Computed values

Q: What does r²SCAN give for MnHgNa2Cl6 in R3 (remark: another spin order may be lower)?
A: The magnetic moment is 5.0 μB/formula unit.

Q: What does r²SCAN give for Pd6CrMg in P4/mmm?
A: The total magnetic moment per formula unit is 0.00 μB.

Q: What does r²SCAN+rVV10 give for Sb2OSe2 in C2/m?
A: The magnetic moment is 0.00 μB/formula unit.

Q: What does r²SCAN give for Hf3GeO8 in I-42m?
A: The total magnetic moment per formula unit is 0.00 μB.

Task: estimate the LDA result for filled skutterudite Os4EuSb12.
Answer: net moment 6.23 μB/formula unit

Q: What does r²SCAN give for Pd6MnNb in P4/mmm (remark: the magnetic order is undecided)?
A: The total spin moment is 4.66 μB/formula unit.

Task: estimate the r²SCAN result for Cr3ZnB in Cmcm (remark: the magnetic order is undecided).
Answer: net moment 0.00 μB/formula unit

Q: What does r²SCAN+U give for U2CaO6 in Immm?
A: The total magnetic moment per formula unit is 0.00 μB.

Q: What does GGA-PBE give for IrUGe3 in I4mm?
A: The total magnetic moment is 0.00 μB/formula unit.

Q: What does MS-PBEl give for AlCoIrTi in F-43m (remark: other calculations of this phase find no net moment)?
A: The total spin moment per formula unit is 1.0 μB.

Q: What does PBEsol+SOC give for Re2CoGa in F-43m (remark: another spin order may be lower)?
A: The total magnetic moment is 1.70 μB per formula unit.

Task: estimate the r²SCAN result for NbGd16Si7O40 in P1 (remark: the magnetic order is undecided).
Answer: total spin moment 1.00 μB/formula unit

Q: What does LDA give for H2CoO2 in P-3m1 (remark: other calculations of this phase find no net moment)?
A: The net magnetic moment per formula unit is 3.0 μB.

Task: estimate the r²SCAN result for Ba4Ir3O12 in R-3m.
Answer: total spin moment 0.00 μB per formula unit

Task: estimate the r²SCAN result for Hg3Ca3Sb4 in P2_1/m.
Answer: magnetic moment 0.00 μB per formula unit

Task: estimate the r²SCAN result for Zn4SeS3 in I-42m.
Answer: net magnetic moment 0.00 μB per formula unit

Task: estimate the HSEsol result for Cu2SiS3 in Cmc2_1.
Answer: magnetic moment 0.00 μB per formula unit

Task: estimate the rev-vdW-DF2 result for AlNBr4 in C2/m.
Answer: magnetic moment 0.00 μB/formula unit

Task: estimate the r²SCAN result for V4N in P3121.
Answer: magnetic moment 0.00 μB per formula unit

Q: What does r²SCAN+U give for LiCoAsO4 (lithium cobalt arsenate) in Imma?
A: The magnetic moment is 0.00 μB per formula unit.

Task: estimate the r²SCAN result for AgCs2SbTe4 in Fddd.
Answer: total magnetic moment 0.00 μB per formula unit

Task: estimate the PBE+U result for NiKSiO4 in P6_3.
Answer: magnetic moment 0.00 μB per formula unit

Q: What does GGA-PBE give for Y2MnIrPb2 in P-4m2 (remark: another spin order may be lower)?
A: The magnetic moment is 3.87 μB/formula unit.

Q: What does r²SCAN give for PdCo3B2 in Fmm2 (remark: another spin order may be lower)?
A: The total spin moment per formula unit is 4.26 μB.